Calculated properties

According to DFT (r2SCAN), cubic Tl8Se7 (Fm-3m, No. 225) has a unit-cell volume of 1768 Å³ and a number of atoms in the cell of 60.
At the Stillinger-Weber (force field) level, Hg5S2Se2Te (C222) shows a unit cell volume of 1116 Å³ and a number of atoms in the cell of 40.